First-principles data

Task: estimate the rev-vdW-DF2 result for Sn4Zn4Te5Se3 in Cmm2.
Answer: mean distance from Te to its 4 nearest neighbours 2.863 Å